crystal  space group  theory  remark  total spin moment [μB/formula unit]
ThCr2Si2-type GdIr$_2$Si$_2$  -  LDA+U  -  0.00
LaNiO$_6$I  P312, no. 149  SOGGA  other calculations of this phase find no net moment  2.00
PrCu2P2  P4/nmm  MS0  another spin order may be lower  2.22
Na$_2$AmO$_3$  C2/c, no. 15  r2SCAN  -  5.00
L10 MnPd  -  r2SCAN  -  0.00
stannite CuZn$_2$GaS$_4$  -  r2SCAN  -  0.00
HgSn2Bi2  I4/mmm  r2SCAN+rVV10  -  0.00
K4BeP2  R-3m  PBE  -  0.00
DyI$_3$  P$\bar{3}$1m, no. 162  rev-vdW-DF2  4f moments left out  0.00
Sr$_3$Nb$_2$VO$_9$  P$\bar{3}$m1, no. 164  PBE+U  other calculations of this phase find no net moment  3.0
Cs$_4$Hf$_3$O$_7$(O$_2$)  P$\bar{1}$, no. 2  r2SCAN  -  0.00
Ba$_4$Sr$_5$  I4/mmm, no. 139  r2SCAN  -  0.00
NiVAsO$_6$  Cc, no. 9  PBEsol  another spin order may be lower  2.00
SnSi$_2$O$_6$  C2/c, no. 15  r2SCAN+rVV10  -  0.00
Mn$_2$PtB$_2$  Cmmm, no. 65  LDA  other calculations of this phase find no net moment  4.98
MgIr$_2$S$_4$  Fd$\bar{3}$m, no. 227  r2SCAN+rVV10  -  0.00